| Crystal | Symmetry | Theory | Nearest neighbours (Zr–Zr) [Å] | Nearest neighbours (Zr–Zn) [Å] | Nearest neighbours (Zr–Ti) [Å] |
|---|---|---|---|---|---|
| Zr12TiZn3 | P4/mmm | r²SCAN | 3.05 | 3.06 | 3.09 |